| formula | symmetry | case | functional | remark | result | measured |
|---|---|---|---|---|---|---|
| LaRh2IrGa4 | R-3m, no. 166 | - | r²SCAN | - | plasma frequency ω_p 4.18 eV; √⟨v_F²⟩ 6.43 ×10⁵ m/s; bulk resistivity × electron mean free path 19.4 ×10⁻¹⁶ Ω m²; lowest Drude plasma frequency 2.09 eV; largest intraband plasma frequency 4.90 eV; ρλ product along the best axis 14.2 ×10⁻¹⁶ Ω m² | - |
| ordered Cd0.5Zn0.5Se | P-4m2, no. 115 | substitutional Ni on the Zn site, in the growth that favours it most | r2SCAN+rVV10 with HSE06 band edges | - | midgap formation energy 0.53 eV | - |
| NbCo4Ag | F-43m | - | r²SCAN | - | D(E_F) 1.00 per eV per atom | - |
| CaMgPd2Ge2 | P-3m1, no. 164 | - | r²SCAN | - | worst-axis resistivity scaling figure of merit ρ_0 × λ 32.0 ×10⁻¹⁶ Ω m² | - |
| Sc2MgAu | P4/mmm, no. 123 | - | r²SCAN | - | occupation n_3d per Sc atom 2.0; occupied Sc 3d band centre relative to E_F -1.64 eV; occupation n_5d per Au atom 9.6; occupied Au 5d band centre relative to E_F -5.07 eV | - |
| Mg3MnO4 | Pm-3m, no. 221 | - | r2SCANh | - | average volume per atom 9.7 Å3/atom | - |
| ordered NiTe1.5Se0.5 | C2/m, no. 12 | - | HSE06 | - | calculated band-gap energy 0.00 eV | - |
| Y4TiCo5 | P4/mmm, no. 123 | - | r²SCAN | - | Y 4d projected DOS at the Fermi level (states/eV per Y atom) 0.40; Ti 3d projected DOS at the Fermi level (states/eV per Ti atom) 0.64; Co 3d projected DOS at the Fermi level (states/eV per Co atom) 0.22 | - |
| SnGe2 | I-4m2 | Al substituting for Ge (next to 4 Sn), 1 in 20 | r2SCAN+SOC | - | density of electronic states g(E) within roughly 0.4 eV on either side of the Fermi level 0.145 states/eV per atom | - |
| Ni2Cu3 | R-3m, no. 166 | - | r²SCAN | - | largest local spin moment inside an integration sphere 0.71 μB | - |
| Y3FeIn3Ge2 | P-62m, no. 189 | - | r²SCAN | - | average Bader charge of Y 1.59 e; average Bader charge of Fe -0.64 e; average Bader charge of In -0.31 e; average Bader charge of Ge -1.61 e | - |
| UTaN2 | Pnma, no. 62 | - | r²SCAN | - | principal component of the electric field gradient at the tantalum site 7.84 ×10²¹ V/m²; asymmetry parameter of the electric field gradient at Ta 0.33; Ta quadrupolar coupling constant C_Q (absolute value) 601 MHz; position of the highest-frequency peak in the tantalum NQR spectrum 127 MHz | - |
| Ir(001)/rutile-type TiO2(101) | - | - | r2SCAN+rVV10 | this method failed a lab check: a work of adhesion's change between two substrates | work of interfacial separation per unit area 2.13 J/m^2; min(W_sep, 2γ_metal) 2.13 J/m^2; equilibrium contact angle 114 deg | - |
| tetragonal La2CoO4 | I4/mmm | - | r2SCAN+U | - | electron DOS effective mass 0.59 m_e; N_C (300 K) 1.1e+19 per cm³; energy separation to the next conduction band of the same spin 1.18 eV; hole mass 0.99 m_e; m*_DOS,h 3.0 m_e; effective density of states in the valence band at 300 K 1.3e+20 per cm³ | - |
| ZnPtSn | F-43m, no. 216 | on the lattice of MgPtSn | MS-PBEl | - | calculated band-gap energy 0.00 eV | - |
| Cs2AlPu3O12 | C2/m, no. 12 | - | r2SCAN+U | - | E_hull 83 meV atom⁻¹; crystal density 6.72 g/cm3 | - |
| AlTa(PO4)2(SO4) | Cc, no. 9 | - | r²SCAN | - | E_hull 25 meV atom⁻¹; atomization energy per atom 5.73 eV per atom; crystal density 3.64 g/cm3; energy of formation including the spin-orbit interaction -2.472 eV per atom | - |
| K2PaU3O12 | R-3m, no. 166 | - | r²SCAN | - | shortest U–O bond length 2.08 Å; shortest Pa–O bond length 2.18 Å; shortest K–O bond length 2.96 Å | - |
| C6H13N3O9S2 | P-1, no. 2 | - | r2SCAN+rVV10 | - | electron effective mass along [1−10] 3.3 m_e | - |
| LaAuZn2Ge (100) | I4mm, no. 107 | 6.3 Å film | r²SCAN | doubtful: the cell's symmetry or starting geometry may have kept it from a lower structure | E_vac − E_F 3.86 eV | - |
| TiCrSi | P-62m, no. 189 | - | r²SCAN | - | reflectance at a wavelength of 450 nm 56 %; reflectance at a wavelength of 550 nm 51 %; reflectance at a wavelength of 633 nm 52 %; reflectance at a wavelength of 650 nm 53 % | - |
| Ca4DyO(BO3)3 | Cm, no. 8 | - | r²SCAN | signs depend on the cell's orientation | d11 coefficient 1.6 pC/N; d12 coefficient 3.3 pC/N; d13 coefficient -3.5 pC/N; d15 coefficient 5.2 pC/N; d24 coefficient 7.5 pC/N; d26 coefficient 10.5 pC/N | - |
| C15H14O2S | P-1, no. 2 | - | r²SCAN | - | bandgap (r2SCAN, SOC not included) 2.07 eV | - |
| K3CaHAs2O8 | C2/m, no. 12 | - | r²SCAN | - | slope of E_g versus pressure 80.1 meV/GPa; calculated ∂E_g/∂(ln V) -4.20 eV; calculated derivative of the smallest direct gap with respect to ln V -4.20 eV; bulk modulus under hydrostatic loading 52.4 GPa | - |
| CsRb2Tl3F6 | C2/m, no. 12 | - | r²SCAN | - | electron effective mass m* 0.50 m_e | - |
| TaAs2(10-1) [C2/m]/Ru2B3(10-12) [P6_3/mmc] | - | - | r2SCAN+rVV10 | - | interface separation energy 2.29 J/m^2; shortest nearest-neighbor distance across the interface 2.03 Å; ΔΦ (TaAs2 relative to Ru2B3) 0.07 eV | - |
| C7H7N3O2S | P-1, no. 2 | - | r2SCAN+rVV10 | - | 11 component of the elastic stiffness tensor in Voigt notation 21.8 GPa; 12 component of the elastic stiffness tensor in Voigt notation 17.8 GPa; 13 component of the elastic stiffness tensor in Voigt notation 11.6 GPa; 22 component of the elastic stiffness tensor in Voigt notation 24.2 GPa; 23 component of the elastic stiffness tensor in Voigt notation 15.0 GPa; 33 component of the elastic stiffness tensor in Voigt notation 27.5 GPa | - |
| Rb2NaAsO4 | P2_1/m, no. 11 | - | r²SCAN | - | average volume per atom 17.4 Å3/atom | - |
| Ge0.15Sb0.2Se0.65 glass | - | - | r2SCAN+rVV10 | a learned potential made the glass | volumetric mass density 4.70 g/cm3 | - |
| Ce2O2S | P-3m1 | +1% biaxial strain in the (0001) plane | GGA-PBEsol | - | unit cell dimension a 3.946 Å; c 6.633 Å; crystal density 6.392 g/cm3; average nearest-neighbor distance 2.442 Å; smallest first-neighbour distance of sulfur 2.936 Å; longest S–X distance (X = first-shell neighbor) 2.936 Å | Ce2O2S (A-type rare earth oxide, P-3m1): a = 4.004, c = 6.872 Å; unstrained Ce2O2S (P-3m1): density = 6.01 g/cm³ (X-ray) |
| Dy2MgGe2 | P4/mbm, no. 127 | - | r²SCAN | - | Ge quadrupolar coupling constant C_Q (absolute value) 45.4 MHz; position of the highest-frequency peak in the germanium NQR spectrum 7.12 MHz | - |
| sodium lutetium sulfide | R-3m, no. 166 | -3% biaxial strain in the (0001) plane | DD-RSH-CAM | - | calculated minimum direct energy gap 4.711 eV | - |